DFT results

Y$_{2}$Pt$_{4}$InGa (P$\bar{3}$m1)
functional: DFT (r2SCAN)
unit cell volume: 155.9 Å³
number of formula units Z: 1

AuCu3-type uranium trialuminide
functional: DFT (PBEsol)
unit cell volume (4 atoms): 75.42 Å³

BaPdO2 (P4/mmm)
functional: DFT (PBEsol)
unit cell volume: 62.80 Å³
number of formula units Z: 1

In2Ga3N5 (I-4m2)
functional: DFT (r2SCAN)
unit cell volume: 258.9 Å³
number of formula units Z: 2
volume per atom: 12.95 Å³

CuSbSn (F-43m)
functional: DFT (r2SCAN)
unit cell volume (Z = 4): 276.7 Å³

Cs3Sn2H4F7 (C2/m)
functional: r2SCAN+rVV10
unit cell volume: 721.6 Å³
number of formula units Z: 2

RuNi2Cu2 (R-3m)
functional: PET-OMat-S (machine-learned potential)
unit cell volume (hexagonal axes): 178.6 Å³
number of atoms in the cell: 15
volume per atom: 11.91 Å³

K2AlGaSe4 (I-4)
functional: LAK
unit cell volume (16 atoms): 470.1 Å³
volume per atom: 29.38 Å³

MnIrSn (F$\bar{4}$3m)
functional: r2SCANh
unit cell volume (Z = 4): 232.3 Å³

Y6WS12 (R-3)
functional: PET-OMAD-S (machine-learned potential)
unit cell volume (hexagonal axes, 57 atoms): 1275 Å³

SrCaRh (Cmce)
functional: DFT (r2SCAN)
unit cell volume: 732.2 Å³
number of atoms in the cell: 24

Ti$_{3}$WC$_{4}$ (R$\bar{3}$m)
functional: HSE12+SOC
unit cell volume (hexagonal axes, 24 atoms): 239.0 Å³